At the DFT-PBEsol level, Co2GeS4 (I-42m, no. 121) shows a formation energy per atom of -0.31 eV atom⁻¹.
At the DFT (r2SCAN) level, TmBi2O4I (P4/mmm) shows a formation energy per atom of -2.12 eV atom⁻¹.
At the hybrid DFT (HSE06) level, Y3Sc3P2As3Sb (Cm) shows a formation energy per atom of -1.61 eV atom⁻¹.
At the DFT (r2SCAN) level, KBS2 (R-3c, no. 167) shows a formation energy per atom of -1.02 eV atom⁻¹.